Simulation summary

| crystal | symmetry | method | average volume per atom [A^3/atom] |
|---|---|---|---|
| trigonal Br6Li2Te | P-31m | optB88-vdW | 27.7 |
| monoclinic As2BaSb | C2/m | PET-OMAD-S (machine-learned potential) | 29.7 |
| monoclinic GeSc3Te2 | C2/c | GGA-PBEsol | 23.1 |
| orthorhombic Ga2GeO5 | Cmcm | r²SCAN | 10.7 |
| orthorhombic IrNi2Zn | Pmm2 | r²SCAN | 12.1 |
| tetragonal Ba2GaMg4Zn3 | P-4m2 | r²SCAN | 26.3 |
| ScFeAl | Amm2 | r²SCAN | 16.2 |
| tetragonal CuGa5Sc | P4/mmm | r²SCAN | 16.6 |